First-principles data

orthorhombic Tm₂TeS₂ (Immm); DFT (r2SCAN) (remark: 4f moments left out); magnetic moment per formula unit: 0.00 μB
cubic double perovskite Cs₂KInCl₆; r2SCAN+rVV10; magnetic moment per formula unit: 0.00 μB
VNiIrPt (Pmmm); AM05; magnetic moment per formula unit: 0.25 μB
orthorhombic KZrVF₇ (Pnna); r2SCAN+U (remark: the magnetic order is undecided); magnetic moment per formula unit: 3.0 μB